DFT results

monoclinic MgAu3Zn (P2_1/m, monoclinic) | r2SCAN | mean interband ε2 from 800 to 2500 nm: 42